Computed values

| Compound | Space group | System | Method | Result |
|---|---|---|---|---|
| Co4Rh | I4/m | - | PBEsol+SOC | D(E) averaged from about 0.2 eV below to about 0.2 eV above E_F 1.275 states/eV per atom; largest local magnetic moment (spin contribution) 1.745 Bohr magnetons; maximum on-site orbital magnetic moment (absolute value) 0.081 Bohr magnetons |
| BaCu4As2 | Cmmm, no. 65 | +2.4% biaxial strain in the (100) plane, other dimensions held | r2SCAN+SOC | D(E) averaged from about 0.2 eV below to about 0.2 eV above E_F 0.361 states/eV per atom |
| α′-Ag3In | - | - | SG4 | D(E) averaged from about 0.2 eV below to about 0.2 eV above E_F 0.293 states/eV per atom; average band velocity magnitude at E_F 12.26 10⁵ m/s; Drude plasma energy ħω_p averaged over directions 8.431 eV; orientationally averaged ρλ figure of merit 9.075 10⁻¹⁶ Ω m² |
| V7Ag | I4/mmm, no. 139 | - | GGA-PBEsol | D(E) averaged from about 0.2 eV below to about 0.2 eV above E_F 1.052 states/eV per atom |